Calculated properties

According to r2SCAN, ScRh₄ZnAl₂ in P4/mmm, tetragonal has an absorptive part of the interband relative permittivity at 3 eV of 13 and an absorptive part of the interband relative permittivity at 5 eV of 9.6.

At the HSE06 level, B₉C₂N₉ in P1, triclinic shows a computed Eg (direct) of 3.52 eV.